Computed values

r²SCAN gives CaMnSn in P4/nmm a total magnetic moment per formula unit of 0.00 Bohr magnetons.
r²SCAN gives RbOs(PO4)2 in C2/m a magnetic moment of 0.00 μB/formula unit.
GGA-PBEsol gives Mn3Ru3Ge2 in Amm2 (remark: another spin order may be lower) a total magnetic moment of 7.22 μB per formula unit.
r²SCAN+rVV10 gives rhombohedral KPa3O8 in No. 166 a magnetic moment per formula unit of 0.00 μB.